First-principles data

1. SnPtTe (Pca21): HSE06+SOC undoped Seebeck coefficient (300 K) 143 μV/K, undoped Seebeck coefficient (600 K) 106 μV/K, undoped Seebeck coefficient (900 K) 69 μV/K
2. IrSbP (P21/c): r2SCAN+SOC (remark: The undoped crystal's own electrons and holes change the coefficient by 10 μV/K or more up to 10¹⁸ per cm³ at 900 K, and the second set's often at heavier doping and lower temperature too. Those values hang on the gap, and on giving electrons and holes the same relaxation time. r2SCAN usually makes a gap too narrow. HSE06 gives these bands a gap of 1.39 eV) undoped Seebeck coefficient (best conducting, 600 K) 598 μV/K, undoped Seebeck coefficient (best conducting, 900 K) 401 μV/K, undoped Seebeck coefficient (second, 600 K) 409 μV/K, undoped Seebeck coefficient (second, 900 K) 249 μV/K, undoped Seebeck coefficient (third, 600 K) 185 μV/K, undoped Seebeck coefficient (third, 900 K) 91 μV/K
3. AuTmGe (P63mc): r2SCAN+SOC (remark: The undoped crystal's own electrons and holes change the coefficient by 10 μV/K or more up to 10²⁰ per cm³ at 300 K, up to 10²⁰ at 600 K and up to 10²⁰ at 900 K, and the second set's often at heavier doping and lower temperature too. Those values, of which some even have their sign reversed, hang on the overlap, and on giving electrons and holes the same relaxation time. r2SCAN can close a real gap) undoped Seebeck coefficient (300 K) -39 μV/K, undoped Seebeck coefficient (600 K) -39 μV/K, undoped Seebeck coefficient (900 K) -30 μV/K
4. diindium sulfide (P31m): r2SCAN+SOC (remark: The undoped crystal's own electrons and holes change the coefficient by 10 μV/K or more up to 10²⁰ per cm³ at 300 K, up to 10²⁰ at 600 K and up to 10²¹ at 900 K, and the second set's often at heavier doping and lower temperature too. Those values hang on the overlap, and on giving electrons and holes the same relaxation time. r2SCAN can close a real gap. HSE06 gives these bands no gap) undoped Seebeck coefficient (a, 300 K) 66 μV/K, undoped Seebeck coefficient (a, 600 K) 74 μV/K, undoped Seebeck coefficient (a, 900 K) 67 μV/K, undoped Seebeck coefficient (c, 300 K) 9 μV/K, undoped Seebeck coefficient (c, 600 K) -5 μV/K, undoped Seebeck coefficient (c, 900 K) -16 μV/K
5. orthorhombic SiAs2 (Pbam): r2SCAN+SOC (remark: The undoped crystal's own electrons and holes change the coefficient by 10 μV/K or more up to 10¹⁸ per cm³ at 900 K, and the second set's often at heavier doping and lower temperature too. Those values hang on the gap, and on giving electrons and holes the same relaxation time. r2SCAN usually makes a gap too narrow. HSE06 gives these bands a gap of 1.50 eV) undoped Seebeck coefficient (600 K) -285 μV/K, undoped Seebeck coefficient (900 K) -217 μV/K
6. In2Te2Se (Cc): r2SCAN+SOC undoped Seebeck coefficient (best conducting, 600 K) -430 μV/K, undoped Seebeck coefficient (best conducting, 900 K) -610 μV/K, undoped Seebeck coefficient (second, 600 K) -753 μV/K, undoped Seebeck coefficient (second, 900 K) -298 μV/K, undoped Seebeck coefficient (third, 600 K) -634 μV/K, undoped Seebeck coefficient (third, 900 K) -335 μV/K
7. MoCr2Si6 (C222): r2SCAN+SOC (remark: The undoped crystal's own electrons and holes change the coefficient by 10 μV/K or more up to 10¹⁹ per cm³ at 600 K and up to 10²⁰ at 900 K, and the second set's often at heavier doping and lower temperature too. Those values hang on the gap, and on giving electrons and holes the same relaxation time. HSE06 gives these bands a gap of 1.10 eV) undoped Seebeck coefficient (a, 300 K) -182 μV/K, undoped Seebeck coefficient (a, 600 K) -121 μV/K, undoped Seebeck coefficient (a, 900 K) -92 μV/K, undoped Seebeck coefficient (b, 300 K) -185 μV/K, undoped Seebeck coefficient (b, 600 K) -80 μV/K, undoped Seebeck coefficient (b, 900 K) -27 μV/K
8. Ba4RbSb3O (I4/mcm): HSE06+SOC undoped Seebeck coefficient (a, 900 K) -412 μV/K, undoped Seebeck coefficient (c, 900 K) -311 μV/K
9. Sr4RhNbO8 (Cmmm): r2SCAN+SOC undoped Seebeck coefficient (900 K) -826 μV/K
10. Sc2O2Te (I4/mmm): r2SCAN+SOC (remark: The undoped crystal's own electrons and holes change the coefficient by 10 μV/K or more up to 10¹⁹ per cm³ at 600 K and up to 10²⁰ at 900 K, and the second set's often at heavier doping and lower temperature too. Those values hang on the gap, and on giving electrons and holes the same relaxation time. r2SCAN usually makes a gap too narrow. HSE06 gives these bands a gap of 0.55 eV) undoped Seebeck coefficient (a, 300 K) 436 μV/K, undoped Seebeck coefficient (a, 600 K) 266 μV/K, undoped Seebeck coefficient (a, 900 K) 209 μV/K, undoped Seebeck coefficient (c, 300 K) 479 μV/K, undoped Seebeck coefficient (c, 600 K) 343 μV/K, undoped Seebeck coefficient (c, 900 K) 282 μV/K
11. BaAs3 (C2/m): r2SCAN+SOC (remark: The undoped crystal's own electrons and holes change the coefficient by 10 μV/K or more up to 10²⁰ per cm³ at 300 K, up to 10²⁰ at 600 K and up to 10²⁰ at 900 K, and the second set's often at heavier doping and lower temperature too. Those values, of which some even have their sign reversed, hang on the overlap, and on giving electrons and holes the same relaxation time. r2SCAN can close a real gap) undoped Seebeck coefficient (best conducting, 300 K) 12 μV/K, undoped Seebeck coefficient (best conducting, 600 K) 7 μV/K, undoped Seebeck coefficient (best conducting, 900 K) -7 μV/K, undoped Seebeck coefficient (second, 300 K) 16 μV/K, undoped Seebeck coefficient (second, 600 K) 23 μV/K, undoped Seebeck coefficient (second, 900 K) 30 μV/K
12. YMgAl (P-62m): HSE06+SOC undoped Seebeck coefficient (a, 300 K) -3 μV/K, undoped Seebeck coefficient (a, 600 K) -8 μV/K, undoped Seebeck coefficient (a, 900 K) -14 μV/K, undoped Seebeck coefficient (c, 300 K) -16 μV/K, undoped Seebeck coefficient (c, 600 K) -26 μV/K, undoped Seebeck coefficient (c, 900 K) -28 μV/K
13. SnB2S4 (Cccm): r2SCAN+SOC undoped Seebeck coefficient (900 K) 308 μV/K
14. Ga2ZnTe3S (P1): HSE06+SOC undoped Seebeck coefficient (900 K) -422 μV/K
15. dimagnesium tricarbide (C2/m): r2SCAN+SOC undoped Seebeck coefficient (900 K) -488 μV/K
16. Ge3Te2Se (C2/m): r2SCAN+SOC (remark: The undoped crystal's own electrons and holes change the coefficient by 10 μV/K or more up to 10¹⁸ per cm³ at 300 K, up to 10¹⁹ at 600 K and up to 10²⁰ at 900 K, and the second set's often at heavier doping and lower temperature too. Those values hang on the gap, and on giving electrons and holes the same relaxation time. r2SCAN usually makes a gap too narrow. HSE06 gives these bands a gap of 0.31 eV) undoped Seebeck coefficient (300 K) 116 μV/K, undoped Seebeck coefficient (600 K) 70 μV/K, undoped Seebeck coefficient (900 K) 54 μV/K